crystal, symmetry, case, functional, result
C16H16N2O3, P-1, -, HSE06, theoretical least direct gap 3.39 eV; theoretical band gap with spin-orbit coupling 3.38 eV
TbSF, P4/nmm, temperature: 300 K, r2SCAN, lattice thermal conductivity (a) 5.7 W/(m K); lattice thermal conductivity (b) 5.7 W/(m K); lattice thermal conductivity (c) 4.6 W/(m K)
MgBePb2P4, I-4, -, r2SCAN, formation energy -0.14 eV/atom
Sr2PbO4, Pbam, temperature: 600 K, r2SCAN, median free path (heat carriers) 24 nm; median speed (heat carriers) 2.5 km/s; median lifetime (heat carriers) 8.7 ps